DFT results

HoOCl (holmium oxychloride) in P4/nmm by r2SCAN+rVV10 → bulk modulus 92 GPa
NaTlSe2 in P-6m2 by PBEsol → bulk modulus 28 GPa
HfTi3Mn8 in P3m1 by r²SCAN → bulk modulus 88 GPa
Ba8SrPt4 in C2/m by r²SCAN → bulk modulus 19 GPa
Cu8Sn in I4/mmm by r²SCAN → bulk modulus 145 GPa
CaNiSi2 in Cmmm by HISS → bulk modulus 106 GPa
CaTi4Ir5 in P4/mmm by r²SCAN → bulk modulus 187 GPa
ZrInSi2 in P4/mmm by PET-OMAD-S (machine-learned potential) → bulk modulus 105 GPa
PtAg3 in Pm-3m by PBEsol → bulk modulus 153 GPa
Y4Rh3Pt9 in Pm-3m by r²SCAN → bulk modulus 178 GPa
KH2PO2 (potassium hypophosphite) in C2/c by r2SCAN+rVV10 → bulk modulus 22 GPa
Cs2LiY(BH4)6 in Fm-3 by r²SCAN → bulk modulus 20 GPa
KAlSi3O8 in P-1 by r²SCAN → bulk modulus 64 GPa; vs experimental value: bulk modulus 60 GPa (microcline, single crystal, high-pressure X-ray diffraction)
ZnCN2 in R-3m by r²SCAN → bulk modulus 124 GPa
SrMgZnGa2 in I-4m2 by r²SCAN → bulk modulus 51 GPa
Mg3Hg2Se5 in I-4m2 by r2SCAN+rVV10 → bulk modulus 52 GPa
TlPrP2S7 in P2_1/c by r2SCAN+rVV10 → bulk modulus 29 GPa
Pt6Cu5Si in Cmmm by r²SCAN → bulk modulus 218 GPa
NbMnPd6 in P4/mmm by r²SCAN → bulk modulus 183 GPa
MgNi4O8 in R3m by r2SCAN+U → bulk modulus 146 GPa
ZnN2F2 in P-3m1 by r2SCAN+rVV10 → bulk modulus 29 GPa
YScSn2 in Pmc2_1 by r²SCAN → bulk modulus 72 GPa
Ga5NAs4 in Imm2 by PBEsol → bulk modulus 79 GPa
La9In3O2 in P-3m1 by r²SCAN → bulk modulus 51 GPa